According to DFT-r2SCAN, Ir5Sc2Si2Zn (P4/mbm) has a main component Vzz of the EFG tensor at Sc of 2.00 ×10²¹ V/m², a quadrupole asymmetry parameter for scandium of 0.70, a Sc NQCC (absolute value) of 10.6 MHz, a highest pure quadrupole resonance frequency of scandium of 2.16 MHz, a main component Vzz of the EFG tensor at Zn of 0.80 ×10²¹ V/m² and a quadrupole asymmetry parameter for zinc of 0.00.